Simulation summary

Compound; Symmetry; Method; Result
Al8 Co1 Mo2 Pt1; No. 146; PET-OMat-S (machine-learned potential); volume of the unit cell (hexagonal axes, 36 atoms) 536.7 Å³
Au8 Hf1 Sb4 Sr1; No. 12; PET-OMAD-S (machine-learned potential); "volume of the unit cell (Z = 2) 588.6 Å³; volume per atom 21.02 Å³"